1. Sc5Zr5Bi6 [No. 38]: r2SCAN (remark: metallic, and in good metals electrons carry most of the heat) Pugh's ductility index (B/G) 2.20, longitudinal wave speed c_L 4.05 km/s, sound velocity v_T (shear mode) 2.16 km/s, mean sound speed 2.41 km/s, Debye characteristic temperature 248 K, theoretical minimum κ_L 0.56 W/mK
2. Ti5GaSb2 [No. 140]: r2SCAN (remark: metallic, and in good metals electrons carry most of the heat) Pugh's ductility index (B/G) 1.74, longitudinal wave speed c_L 5.89 km/s, sound velocity v_T (shear mode) 3.36 km/s, mean sound speed 3.73 km/s, Debye characteristic temperature 427 K, theoretical minimum κ_L 1.0 W/mK
3. C14H14O2S [Pc]: r2SCAN+rVV10 Pugh's ductility index (B/G) 1.83, longitudinal wave speed c_L 3.63 km/s, sound velocity v_T (shear mode) 2.04 km/s, mean sound speed 2.27 km/s, Debye characteristic temperature 323 K, theoretical minimum κ_L 0.98 W/mK
4. BaSeS2 [No. 113]: r2SCAN+rVV10 Pugh's ductility index (B/G) 1.51, longitudinal wave speed c_L 4.14 km/s, sound velocity v_T (shear mode) 2.46 km/s, mean sound speed 2.72 km/s, Debye characteristic temperature 275 K, theoretical minimum κ_L 0.58 W/mK
5. YCu2Sb2O4Se2 [No. 139]: r2SCAN+rVV10 (remark: metallic, and in good metals electrons carry most of the heat) Pugh's ductility index (B/G) 1.65, longitudinal wave speed c_L 4.64 km/s, sound velocity v_T (shear mode) 2.68 km/s, mean sound speed 2.98 km/s, Debye characteristic temperature 354 K, theoretical minimum κ_L 0.89 W/mK
6. MgFe2Al9 [No. 191]: r2SCAN (remark: metallic, and in good metals electrons carry most of the heat) Pugh's ductility index (B/G) 1.32, longitudinal wave speed c_L 6.89 km/s, sound velocity v_T (shear mode) 4.22 km/s, mean sound speed 4.66 km/s, Debye characteristic temperature 551 K, theoretical minimum κ_L 1.3 W/mK
7. LaCuMgSe3 [P21/m]: r2SCAN Pugh's ductility index (B/G) 1.88, longitudinal wave speed c_L 4.23 km/s, sound velocity v_T (shear mode) 2.36 km/s, mean sound speed 2.63 km/s, Debye characteristic temperature 275 K, theoretical minimum κ_L 0.62 W/mK
8. La4Ni3Ag [No. 25]: r2SCAN (remark: metallic, and in good metals electrons carry most of the heat) Pugh's ductility index (B/G) 3.99, longitudinal wave speed c_L 3.17 km/s, sound velocity v_T (shear mode) 1.38 km/s, mean sound speed 1.55 km/s, Debye characteristic temperature 160 K, theoretical minimum κ_L 0.39 W/mK
9. Re2O4Cl5 [No. 1]: r2SCAN+rVV10 Pugh's ductility index (B/G) 1.89, longitudinal wave speed c_L 2.25 km/s, sound velocity v_T (shear mode) 1.26 km/s, mean sound speed 1.40 km/s, Debye characteristic temperature 149 K, theoretical minimum κ_L 0.34 W/mK
10. Sr2AgAu4Ge3 [No. 115]: r2SCAN (remark: metallic, and in good metals electrons carry most of the heat) Pugh's ductility index (B/G) 4.13, longitudinal wave speed c_L 3.29 km/s, sound velocity v_T (shear mode) 1.41 km/s, mean sound speed 1.59 km/s, Debye characteristic temperature 170 K, theoretical minimum κ_L 0.44 W/mK
11. ordered Mg0.25Cd0.75O [No. 215]: r2SCAN Pugh's ductility index (B/G) 4.99, longitudinal wave speed c_L 4.90 km/s, sound velocity v_T (shear mode) 1.95 km/s, mean sound speed 2.21 km/s, Debye characteristic temperature 266 K, theoretical minimum κ_L 0.80 W/mK
12. Mg3Pt5 [No. 65]: r2SCAN (remark: metallic, and in good metals electrons carry most of the heat) Pugh's ductility index (B/G) 2.29, longitudinal wave speed c_L 4.34 km/s, sound velocity v_T (shear mode) 2.28 km/s, mean sound speed 2.55 km/s, Debye characteristic temperature 305 K, theoretical minimum κ_L 0.80 W/mK
13. Ho(SeO3)Cl [No. 62]: r2SCAN Pugh's ductility index (B/G) 1.95, longitudinal wave speed c_L 3.92 km/s, sound velocity v_T (shear mode) 2.16 km/s, mean sound speed 2.41 km/s, Debye characteristic temperature 272 K, theoretical minimum κ_L 0.66 W/mK
14. ordered SnTe0.5Se0.5 [No. 160]: r2SCAN+rVV10 Pugh's ductility index (B/G) 2.17, longitudinal wave speed c_L 2.60 km/s, sound velocity v_T (shear mode) 1.39 km/s, mean sound speed 1.55 km/s, Debye characteristic temperature 147 K, theoretical minimum κ_L 0.30 W/mK
15. MnOSe [No. 62]: r2SCAN+rVV10 Pugh's ductility index (B/G) 1.65, longitudinal wave speed c_L 4.01 km/s, sound velocity v_T (shear mode) 2.32 km/s, mean sound speed 2.58 km/s, Debye characteristic temperature 307 K, theoretical minimum κ_L 0.77 W/mK
16. BaCaVF6 [P-31c]: r2SCAN+U Pugh's ductility index (B/G) 3.21, longitudinal wave speed c_L 4.73 km/s, sound velocity v_T (shear mode) 2.22 km/s, mean sound speed 2.50 km/s, Debye characteristic temperature 287 K, theoretical minimum κ_L 0.76 W/mK
17. Sr2RuIrSi2 [No. 115]: r2SCAN (remark: metallic, and in good metals electrons carry most of the heat) Pugh's ductility index (B/G) 1.13, longitudinal wave speed c_L 3.79 km/s, sound velocity v_T (shear mode) 2.41 km/s, mean sound speed 2.65 km/s, Debye characteristic temperature 271 K, theoretical minimum κ_L 0.56 W/mK
18. Cs4FeSbCl12 [P4/mmm]: r2SCAN+U+rVV10 Pugh's ductility index (B/G) 1.78, longitudinal wave speed c_L 2.70 km/s, sound velocity v_T (shear mode) 1.53 km/s, mean sound speed 1.70 km/s, Debye characteristic temperature 164 K, theoretical minimum κ_L 0.33 W/mK
19. Zr2Rh6C [No. 225]: r2SCAN (remark: metallic, and in good metals electrons carry most of the heat) Pugh's ductility index (B/G) 2.35, longitudinal wave speed c_L 5.98 km/s, sound velocity v_T (shear mode) 3.12 km/s, mean sound speed 3.49 km/s, Debye characteristic temperature 428 K, theoretical minimum κ_L 1.2 W/mK
20. Gd2(C2O4)(HPO3)2·4H2O [No. 2]: r2SCAN Pugh's ductility index (B/G) 1.96, longitudinal wave speed c_L 4.77 km/s, sound velocity v_T (shear mode) 2.63 km/s, mean sound speed 2.93 km/s, Debye characteristic temperature 397 K, theoretical minimum κ_L 1.2 W/mK
21. Mg2Rh2In [No. 71]: r2SCAN (remark: metallic, and in good metals electrons carry most of the heat) Pugh's ductility index (B/G) 2.89, longitudinal wave speed c_L 4.62 km/s, sound velocity v_T (shear mode) 2.25 km/s, mean sound speed 2.52 km/s, Debye characteristic temperature 288 K, theoretical minimum κ_L 0.74 W/mK
22. Co6InAs4 [No. 187]: r2SCAN (remark: metallic, and in good metals electrons carry most of the heat) Pugh's ductility index (B/G) 2.84, longitudinal wave speed c_L 4.94 km/s, sound velocity v_T (shear mode) 2.42 km/s, mean sound speed 2.72 km/s, Debye characteristic temperature 342 K, theoretical minimum κ_L 0.97 W/mK
23. Sr2PdSi2 [No. 12]: r2SCAN (remark: metallic, and in good metals electrons carry most of the heat) Pugh's ductility index (B/G) 2.07, longitudinal wave speed c_L 4.45 km/s, sound velocity v_T (shear mode) 2.41 km/s, mean sound speed 2.69 km/s, Debye characteristic temperature 274 K, theoretical minimum κ_L 0.60 W/mK
24. VCoPd [No. 12]: r2SCAN (remark: metallic, and in good metals electrons carry most of the heat) Pugh's ductility index (B/G) 2.67, longitudinal wave speed c_L 5.74 km/s, sound velocity v_T (shear mode) 2.87 km/s, mean sound speed 3.22 km/s, Debye characteristic temperature 409 K, theoretical minimum κ_L 1.2 W/mK
25. La3NiSiS7 [No. 1]: r2SCAN Pugh's ductility index (B/G) 2.05, longitudinal wave speed c_L 4.94 km/s, sound velocity v_T (shear mode) 2.69 km/s, mean sound speed 3.00 km/s, Debye characteristic temperature 315 K, theoretical minimum κ_L 0.72 W/mK
26. Ga2TeSe4 [No. 87]: r2SCAN+rVV10 Pugh's ductility index (B/G) 1.12, longitudinal wave speed c_L 3.34 km/s, sound velocity v_T (shear mode) 2.13 km/s, mean sound speed 2.34 km/s, Debye characteristic temperature 236 K, theoretical minimum κ_L 0.48 W/mK
27. ScHfRu [No. 38]: r2SCAN (remark: metallic, and in good metals electrons carry most of the heat) Pugh's ductility index (B/G) 1.78, longitudinal wave speed c_L 4.71 km/s, sound velocity v_T (shear mode) 2.67 km/s, mean sound speed 2.97 km/s, Debye characteristic temperature 333 K, theoretical minimum κ_L 0.79 W/mK
28. C4H14F2N2O10P2U2 [No. 2]: r2SCAN+rVV10 Pugh's ductility index (B/G) 1.73, longitudinal wave speed c_L 3.32 km/s, sound velocity v_T (shear mode) 1.90 km/s, mean sound speed 2.11 km/s, Debye characteristic temperature 290 K, theoretical minimum κ_L 0.85 W/mK
29. CoIn8 [No. 189]: r2SCAN (remark: metallic, and in good metals electrons carry most of the heat) Pugh's ductility index (B/G) 2.81, longitudinal wave speed c_L 3.04 km/s, sound velocity v_T (shear mode) 1.50 km/s, mean sound speed 1.68 km/s, Debye characteristic temperature 175 K, theoretical minimum κ_L 0.41 W/mK
30. Ca4PtGe3 [No. 25]: r2SCAN (remark: metallic, and in good metals electrons carry most of the heat) Pugh's ductility index (B/G) 1.76, longitudinal wave speed c_L 4.35 km/s, sound velocity v_T (shear mode) 2.47 km/s, mean sound speed 2.75 km/s, Debye characteristic temperature 281 K, theoretical minimum κ_L 0.61 W/mK
31. Pt5AgZn6 [Cmmm]: r2SCAN (remark: metallic, and in good metals electrons carry most of the heat) Pugh's ductility index (B/G) 2.72, longitudinal wave speed c_L 4.33 km/s, sound velocity v_T (shear mode) 2.15 km/s, mean sound speed 2.41 km/s, Debye characteristic temperature 296 K, theoretical minimum κ_L 0.81 W/mK
32. HgSnBi2 [No. 166]: r2SCAN+rVV10 (remark: metallic, and in good metals electrons carry most of the heat) Pugh's ductility index (B/G) 3.08, longitudinal wave speed c_L 2.76 km/s, sound velocity v_T (shear mode) 1.31 km/s, mean sound speed 1.48 km/s, Debye characteristic temperature 142 K, theoretical minimum κ_L 0.31 W/mK